At the r2SCAN with HSE06 band edges level, Oᵢ in Hg₂(AsO₄)F [No. 15] shows an ε(+2/+1) − Ev of 0.16 eV, an Ec − ε(+2/+1) of 2.04 eV, an ε(+1/0) − Ev of 0.96 eV, an Ec − ε(+1/0) of 1.24 eV, an ε(0/-1) − Ev of 1.73 eV and an Ec − ε(0/-1) of 0.47 eV.